First-principles data

CaZnO₂ [#115] by DFT-PBE → cell volume 118.9 Å³, number of formula units Z 2
wurtzite InSb by PET-OMat-S (machine-learned potential) → conventional cell volume (4 atoms) 146.1 Å³, volume per atom 36.52 Å³